## Zr<sub>3</sub>Mn<sub>2</sub> intermetallic in No. 139
r2SCAN results
M<sub>tot</sub>: 0.00 μB per formula unit

## Cs2ScAlS4 in C2/c, monoclinic
HSE06 results
M<sub>tot</sub>: 0.00 μB per formula unit

## titanium germanide Ti<sub>2</sub>Ge in No. 139
r2SCAN results
M<sub>tot</sub>: 0.00 μB per formula unit

## LiMnO<sub>5</sub>S in No. 9
r2SCAN results
M<sub>tot</sub>: 0.00 μB per formula unit

## Li<sub>5</sub>NI<sub>2</sub> in No. 71
r2SCAN+rVV10 results
M<sub>tot</sub>: 0.00 μB per formula unit

## AuGaSe2 in C2
r2SCAN results
M<sub>tot</sub>: 0.00 μB per formula unit

## potassium lithium iron selenide K<sub>2</sub>LiFe<sub>3</sub>Se<sub>4</sub> in No. 12
r2SCAN results
M<sub>tot</sub>: 0.00 μB per formula unit

## Co<sub>2</sub>IrNi intermetallic in No. 123
r2SCAN results
remark: another spin order may be lower
M<sub>tot</sub>: 5.64 μB per formula unit

## Mn<sub>2</sub>CoSn intermetallic in No. 216
r2SCAN results
remark: other calculations of this phase find no net moment
M<sub>tot</sub>: 9.00 μB per formula unit

## Fe<sub>3</sub>Cu<sub>2</sub>ZnAl<sub>4</sub> intermetallic in No. 47
r2SCAN results
M<sub>tot</sub>: 0.00 μB per formula unit

## Eu<sub>2</sub>BO<sub>3</sub>Cl in No. 164
PBE results
M<sub>tot</sub>: 14.0 μB per formula unit

## hafnium manganese arsenide Hf<sub>6</sub>MnAs<sub>2</sub> in No. 189
LDA results
remark: other calculations of this phase find no net moment
M<sub>tot</sub>: 0.58 μB per formula unit

## K<sub>3</sub>SbS<sub>4</sub> in No. 36
r2SCAN results
M<sub>tot</sub>: 0.00 μB per formula unit

## Ba4InN in Cmcm
r2SCAN+rVV10 results
M<sub>tot</sub>: 0.13 μB per formula unit

## LiBr·H<sub>2</sub>O in No. 51
PBE results
M<sub>tot</sub>: 0.00 μB per formula unit

## LiB<sub>3</sub>O<sub>5</sub> in No. 4
PBE results
M<sub>tot</sub>: 0.00 μB per formula unit